First-principles data

At the r²SCAN level, Sc₂PdGe₃ (space group Cm, #8) shows an interband ε2 (0.5 eV) of 62, an interband ε2 (0.75 eV) of 59, an interband ε2 (1 eV) of 43, an interband ε2 (1.25 eV) of 30, an interband ε2 (1.5 eV) of 28 and an interband ε2 (2 eV) of 23.

According to r²SCAN, Ba₃ZrF₁₀ (space group Cmcm, #63) has a shear modulus of 26.9 GPa, a Young's modulus of 70.8 GPa, a Poisson ratio of 0.32, a density of 5.17 g/cm³, a hydrostatic bulk modulus of 64.7 GPa and a universal anisotropy index of 0.05.

At the r²SCAN level, Nb₃W₂Mo₂ (space group R3̄m, #166) shows a field gradient Vzz (W) of -1.95 ×10²¹ V/m², a field gradient's asymmetry (W) of 0.00, a field gradient Vzz (Mo) of -0.28 ×10²¹ V/m², a field gradient's asymmetry (Mo) of 0.00, a quadrupole coupling size (Mo) of 0.150 MHz and a highest NQR line (Mo) of 0.045 MHz.

According to HSE, MoO₂(TeO₃) (space group P2₁/m, #11) has a calculated band gap of 2.90 eV.

At the r2SCAN+rVV10 level, the fcc Au (100)/tetragonal Sr₂TiO₄ (001) interface shows a shortest distance across of 2.36 Å and an interface dipole of 2.23 eV.

At the r²SCAN level, U₂Fe₃Si₅ (space group Ibam, #72) shows a mean Bader basin volume (U) of 19.2 Å³, a mean Bader basin volume (Fe) of 12.7 Å³ and a mean Bader basin volume (Si) of 14.7 Å³.

At the r2SCAN + spin-orbit coupling level, electron transport in Ca₂MgBi₂ (space group Cmc2₁, #36) (remark: The undoped crystal's own electrons and holes change the coefficient by 10 μV/K or more up to 10¹⁸ per cm³ at 300 K, up to 10¹⁹ at 600 K and up to 10¹⁹ at 900 K, and the second set's often at heavier doping and lower temperature too. Those values hang on the gap, and on giving electrons and holes the same relaxation time. r2SCAN usually makes a gap too narrow. HSE06 gives these bands a gap of 0.20 eV) shows a highest power factor over relaxation time (300 K) of 4.1 ×10¹⁰ W/(m K² s), a highest power factor over relaxation time (600 K) of 11 ×10¹⁰ W/(m K² s) and a highest power factor over relaxation time (900 K) of 18 ×10¹⁰ W/(m K² s).

According to r²SCAN, BaAuGa (space group P213) has a mean Bader basin volume (Ba) of 29.4 Å³, a mean Bader basin volume (Au) of 32.7 Å³ and a mean Bader basin volume (Ga) of 22.5 Å³.

At the r²SCAN level, ZrPt9Sn2 (space group P4/mmm) shows a calculated band gap of 0.00 eV.

According to r²SCAN, SrCo₄Al₈ (space group I4/mmm, #139) has a unscreened plasma energy of free electrons of 3.64 eV, a least unscreened plasma energy over polarisations of 3.42 eV, a lowest plasmon of 16.35 eV, a sunlight absorbed by an opaque piece of 43 %, a daylight through a 10 nm film of 28 % and a width of hyperbolic range of 0.00 eV.

At the r²SCAN level, Ba₄Ta₂WO₁₂ (space group R3m, #160) shows a highest polar longitudinal frequency of 885 cm-1.

At the r²SCAN level, Co₂Si (space group P6₃/mmc, #194) shows a density of states within about 0.2 eV of the Fermi level of 0.748 states/eV per atom.

At the r²SCAN level, Y₄NiAg₃ (space group P4/mmm, #123) shows a shear modulus of 28.7 GPa, a Young's modulus of 76.4 GPa, a Poisson ratio of 0.33, a density of 6.78 g/cm³, a hydrostatic bulk modulus of 75.9 GPa and a universal anisotropy index of 0.04.

According to r²SCAN, Rb₂PoI₆ (space group I4/m, #87) has a lowest optical phonon at the zone centre (negative if imaginary) of 14.38 cm⁻¹, a mean electronic relative permittivity of 4.553 and a long-wavelength refractive index (mean over directions) of 2.134.

According to HSE, Li₃NdTm₂Se₆ (space group C2/m, #12) (remark: 4f levels left out) has a calculated band gap of 2.35 eV.

According to r²SCAN, Zr₂TiNiPd₃As₄ (space group Pm, #6) has a states at the Fermi level per eV per atom of its element (Zr 4d) of 0.19, a states at the Fermi level per eV per atom of its element (Ti 3d) of 0.41, a states at the Fermi level per eV per atom of its element (Ni 3d) of 0.17, a states at the Fermi level per eV per atom of its element (Pd 4d) of 0.062, a states at the Fermi level per eV per atom of its element (As 4s) of 0.003 and a states at the Fermi level per eV per atom of its element (As 4p) of 0.068.

According to r²SCAN, AuSnBi (space group I4mm) (remark: doubtful: it includes the strain energy of another functional's geometry) has a formation energy of 0.11 eV/atom.

At the r2SCAN with HSE06 band edges level, an O-site vacancy (V(O)) in RbYO₂ (space group R3̄m, #166) (remark: further charges may be stable) shows a unpaired electrons (charge +2) of 0.00, a unpaired electrons (charge +1) of 1 and a unpaired electrons (charge 0) of 0.00.

At the ensemble Monte Carlo (on r2SCAN's valleys corrected by HSE06) level, Be₂SiSe₄ (space group I4̄2m, #121) (bands: hse06, direction: fastest, kelvin: 300, field: 100, length: 50) shows an electron mobility along the field by Monte Carlo of 180 cm²/(V s).

At the AMSET without the carriers' screening of phonons (r2SCAN's bands fitted to HSE06's, with spin-orbit coupling) level, ZnAs (space group Pbca) (temperature: 300, bands: hse06, carriers: electrons, doping: 19) shows a Seebeck coefficient with 10¹⁹ electrons per cm³ at 300 K by AMSET of -252 μV/K.

According to r²SCAN, Cr9FeB6 (space group I4/m) has a volume of 9.1 Å³/atom.

According to vdW-DF-cx, CdHg₂S₂Se (space group R3m, #160) has a lowest optical phonon at the zone centre (negative if imaginary) of 12.40 cm⁻¹.

According to MS1, MnRh₂Al₃ (space group P4/mmm, #123) ((110)-plane biaxial strain: +3%) has a density of states within about 0.2 eV of the Fermi level of 0.317 states/eV per atom, a spin polarisation near the Fermi level of 11.72 %, a largest spin moment on one atom of 2.246 μB, an energy relative to the unstrained cell of 15.81 meV/atom and a mean in-plane stress, positive in tension of 7.053 GPa.

At the LDA+SOC level, BaPtF₆ (space group R3̄m, #166) (remark: doubtful) shows a hole mass (harmonic mean over directions) of 8.548 m_e.

At the B3LYP level, perovskite YTiO₃ (space group Pnma, #62) (remark: the highest polar mode's) shows a TO phonon at Γ of 551 cm⁻¹.

At the r2SCAN+U level, CoAuO₂ (space group P6₃/mmc, #194) shows a highest phonon frequency of 699 cm-1, a highest longitudinal phonon frequency at gamma of 699 cm-1, a mean phonon frequency of 386 cm-1, a Debye temperature of the mean phonon frequency of 740 K, a widest phonon gap of 38 cm-1 and a zero point energy of 71.7 meV/atom.

At the r²SCAN level, a neutral Zn vacancy in Zn2Ge3O8 (space group C2/m) (Zn-rich) shows a formation energy of 6.70 eV.

At the r2SCAN+U and HSE06 level, Fe-langasite Sr₃Fe₃TaSi₂O₁₄ shows a strongest infrared line of 546 cm-1, a strongest infrared line's intensity of 2989 km/mol, a total infrared intensity of 19297 km/mol and a highest polar longitudinal frequency of 1016 cm-1.

According to r2SCAN + spin-orbit coupling, BiP₅ (space group P2₁/m, #11) (remark: The undoped crystal's own electrons and holes change the coefficient by 10 μV/K or more up to 10²⁰ per cm³ at 300 K, up to 10²⁰ at 600 K and up to 10²⁰ at 900 K, and the second set's often at heavier doping and lower temperature too. Those values, of which some even have their sign reversed, hang on the overlap, and on giving electrons and holes the same relaxation time. r2SCAN can close a real gap. HSE06 gives these bands no gap) has a undoped conductivity over relaxation time (300 K) of 17 ×10¹⁸ per Ω m s, a undoped conductivity over relaxation time (600 K) of 20 ×10¹⁸ per Ω m s and a undoped conductivity over relaxation time (900 K) of 25 ×10¹⁸ per Ω m s.

According to r²SCAN, CrMn₆GaN₂ (space group P4/mmm, #123) has a shear modulus of 80.7 GPa, a Young's modulus of 199 GPa, a Poisson ratio of 0.23, a density of 6.33 g/cm³, a hydrostatic bulk modulus of 123 GPa and a universal anisotropy index of 0.10.

At the r²SCAN level, Ca2ZnAsN (space group P21/m) shows a nearest neighbours (Zn–N) of 1.90 Å, a nearest neighbours (Ca–N) of 2.31 Å and a nearest neighbours (Zn–As) of 2.40 Å.

According to r2SCAN+rVV10 shifted to the HSE06 gap, NaAgSnBr₆ (space group P312, #149) has a refractive index at long wavelengths of 1.96, an electronic permittivity of 3.85, a refractive index at 589 nm of 2.06, a birefringence at long wavelengths of 0.034, a birefringence at 589 nm of 0.053 and an onset of direct absorption at 1 per μm of 2.36 eV.